First-principles data

LaWN3 (Pmc21)
functional: PBEsol
formation energy per atom: -1.13 eV per atom

triclinic C11H11ClN2O3 (P-1, #2)
functional: r2SCAN+rVV10
formation energy per atom: -0.18 eV per atom

rhombohedral TbBe3P3 (R-3, #148)
functional: r2SCAN
formation energy per atom: -0.78 eV per atom

BiPS4 (Ibca)
functional: r2SCAN+rVV10
formation energy per atom: -0.39 eV per atom